LaCu5Ag in Pnma
functional: r²SCAN
shortest Cu–Cu distance: 2.46 Å
Cu–Ag nearest-neighbor distance: 2.69 Å
La–Cu nearest-neighbor distance: 2.96 Å

Ag3Al in Imm2
functional: r²SCAN
Ag–Al nearest-neighbor distance: 2.74 Å

La3NbPd12 in P4/mmm
functional: r²SCAN
Nb–Pd nearest-neighbor distance: 2.74 Å
shortest Pd–Pd distance: 2.74 Å
La–Pd nearest-neighbor distance: 2.92 Å

YCoPd2Ga4 in R-3m
functional: r²SCAN
Co–Ga nearest-neighbor distance: 2.53 Å
Pd–Ga nearest-neighbor distance: 2.53 Å
Y–Ga nearest-neighbor distance: 2.99 Å

Cs2Ce2SnS6 in C2/m
functional: r2SCAN+rVV10
Ce–S nearest-neighbor distance: 2.74 Å
Sn–S nearest-neighbor distance: 2.86 Å
Cs–S nearest-neighbor distance: 3.50 Å

MnHfO3 in R-3
functional: r2SCAN+U
Hf–O nearest-neighbor distance: 2.03 Å
Mn–O nearest-neighbor distance: 2.15 Å

Sr2TeBrCl in C2/m
functional: r2SCAN+rVV10
Sr–Cl nearest-neighbor distance: 2.95 Å
Sr–Br nearest-neighbor distance: 3.00 Å
Sr–Te nearest-neighbor distance: 3.24 Å

TiNbMoRh in P4mm
functional: r²SCAN
Nb–Mo nearest-neighbor distance: 2.72 Å
Ti–Mo nearest-neighbor distance: 2.72 Å
Ti–Rh nearest-neighbor distance: 2.73 Å

Y3RhO in Cmcm
functional: r²SCAN
Y–O nearest-neighbor distance: 2.42 Å
Y–Rh nearest-neighbor distance: 2.84 Å

La4Ni2Au in Cc
functional: r²SCAN
La–Ni nearest-neighbor distance: 2.64 Å
Ni–Au nearest-neighbor distance: 2.81 Å

Pd6PtZn in P4/mmm
functional: r²SCAN
shortest Pd–Pd distance: 2.72 Å
Pd–Zn nearest-neighbor distance: 2.74 Å
Pd–Pt nearest-neighbor distance: 2.75 Å

Ag3RhF6 in P21/c
functional: r²SCAN
Rh–F nearest-neighbor distance: 1.99 Å
Ag–F nearest-neighbor distance: 2.39 Å

Pd2CuAu in P4/mmm
functional: r²SCAN
Pd–Cu nearest-neighbor distance: 2.59 Å
shortest Au–Au distance: 2.83 Å

TbOAt in P4/nmm
functional: r2SCAN+rVV10
Tb–O nearest-neighbor distance: 2.26 Å
Tb–At nearest-neighbor distance: 3.44 Å

Ca2SbSe in C2/m
functional: r2SCAN+rVV10
Ca–Se nearest-neighbor distance: 2.91 Å
Ca–Sb nearest-neighbor distance: 3.21 Å

MgInNpCl6 in P-31c
functional: r2SCAN+U
Mg–Cl nearest-neighbor distance: 2.52 Å
Np–Cl nearest-neighbor distance: 2.76 Å
In–Cl nearest-neighbor distance: 3.20 Å